Simulation summary

We ran r2SCAN meta-GGA on MnLa4OSe6 in P6_3mc and found that its hole effective mass mh* in the (001) plane is 1.5 m₀ and its mh* along c is 1.4 m₀. When Sn2KRb2Cl7 in C2/m is calculated with r2SCAN+rVV10, the hole mass 5° off the ab-plane normal is 0.97 m₀, the valence-band hole effective mass at an angle of 5° to a is 1.2 m₀ and the b-axis hole effective mass is 2.2 m₀. When Sr4Zr3TiO12 in P-1 is calculated with r2SCAN meta-GGA, the hole mass 5° off [110] is 2.6 m₀, the hole mass 6° off [1−10] is 3.4 m₀ and the hole mass 4° off the ab-plane normal is 5.2 m₀. When Al3Na5F14 in P4/mnc is calculated with r2SCAN meta-GGA, the mh* along c is 4.2 m₀. When Cr2FeCuO7 in P1 is calculated with r2SCAN+U, the hole mass 17° off [10−1] is 1.2 m₀, the hole mass 11° off [101] is 3.7 m₀ and the mh* (19° from b*) is 7.1 m₀. We ran r2SCAN+rVV10 on Rb4Cl3F in Cmmm and found that its mh* along c is 2.1 m₀. When α-Tl2TeO3 in Pban is calculated with r2SCAN+rVV10, the b-axis hole effective mass is 1.4 m₀, the effective hole mass parallel to a is 1.4 m₀ and the mh* along c is 1.6 m₀. We ran r2SCAN meta-GGA on MoRb2O2F4 in Cmc2_1 and found that its effective hole mass parallel to a is 4.7 m₀ and its mh* along c is 34 m₀. We ran r2SCAN+rVV10 on C10H10N12NiO2 in P2_1/c and found that its b-axis hole effective mass is 5.6 m₀ and its valence-band hole effective mass at an angle of 20° to a is 10 m₀. We ran r2SCAN+rVV10 on mixed-valence perovskite AuCsCl3 and found that its hole effective mass mh* in the (001) plane is 0.17 m₀ and its mh* along c is 1.0 m₀. When Cu2YTbO4 in P-3m1 is calculated with r2SCAN meta-GGA, the hole effective mass mh* in the (001) plane is 2.7 m₀ and the mh* along c is 8.7 m₀. We ran r2SCAN+rVV10 on CrSc2Cs3Te6 in C2/m and found that its effective hole mass parallel to a is 0.32 m₀, its b-axis hole effective mass is 0.36 m₀ and its mh* (⊥ ab plane) is 3.6 m₀.